r2SCAN+rVV10 with HSE06 band edges predicts that a vertical PtTe2/HfS2 heterostructure of monolayers (remark: unreliable, as it has next to no gap) has an electron barrier from the lower sheet into the upper of 0.711 eV.
r2SCAN+U+rVV10 predicts that RbCoMnCl6 [#1] has a mean Bader charge (Rb) of 0.89 e, a mean Bader charge (Co) of 1.28 e, a mean Bader charge (Mn) of 1.62 e and a mean Bader charge (Cl) of -0.63 e.
r2SCAN + SOC gives electrons in TlInS2-III [P63/mmc] (remark: The undoped crystal's own electrons and holes change the coefficient by 10 μV/K or more up to 10¹⁸ per cm³ at 600 K and up to 10¹⁹ at 900 K, and the second set's often at heavier doping and lower temperature too. Those values hang on the gap, and on giving electrons and holes the same relaxation time. r2SCAN usually makes a gap too narrow. HSE06 gives these bands a gap of 0.82 eV) a Seebeck coefficient at 900 K (doping 1e+18 per cm³) of -121 μV/K, a Seebeck coefficient at 900 K (doping 1e+19 per cm³) of -310 μV/K and a Seebeck coefficient at 900 K (doping 1e+20 per cm³) of -175 μV/K.
r2SCAN + SOC gives Ba2Cu2S3 [#12] (remark: The undoped crystal's own electrons and holes change the coefficient by 10 μV/K or more up to 10¹⁸ per cm³ at 600 K and up to 10¹⁹ at 900 K, and the second set's often at heavier doping and lower temperature too. Those values, of which some even have their sign reversed, hang on the gap, and on giving electrons and holes the same relaxation time. r2SCAN usually makes a gap too narrow. HSE06 gives these bands a gap of 1.49 eV) a undoped conductivity over relaxation time (600 K) of 0.010 ×10¹⁸ per Ω m s and a undoped conductivity over relaxation time (900 K) of 0.17 ×10¹⁸ per Ω m s.
DFT (r2SCAN) predicts that ordered SrGe0.5Si0.5 [#11] has a volume of 28.2 Å³/atom.
DFT (r2SCAN) gives Gd3NbO7 [Pnma] a highest phonon frequency of 877 cm-1, a mean phonon frequency of 314 cm-1, a Debye temperature of the mean phonon frequency of 603 K, a widest phonon gap of 32 cm-1, a zero point energy of 58.4 meV/atom and an isochoric specific heat at 298 K of 0.326 J/(g K).
DFT (r2SCAN) gives Ti2Ni9Rh [#123] a mean Bader basin volume (Ti) of 8.8 Å³, a mean Bader basin volume (Ni) of 11.7 Å³ and a mean Bader basin volume (Rh) of 14.5 Å³.
r2SCAN+SOC predicts that Ag3BiS4 [#121] has a density of states within about 0.2 eV of the Fermi level of 0.417 states/eV per atom.